formula  space group  case  theory  formation energy with Fermi level in mid gap [eV]
monoclinic CaCdSn₂Se₄  P2/m, #10  Hᵢ defect, growth conditions giving the lowest defect formation energy  r2SCAN+rVV10 with HSE06 band edges  1.70